Zn3Pt2Y [P6/mmm] by r²SCAN → reflectance (450 nm) 45 %, reflectance (550 nm) 55 %, reflectance (633 nm) 69 %, reflectance (650 nm) 71 %
AuPd6Fe [Fm-3m] by r²SCAN → magnetic moment 0.67 μB/atom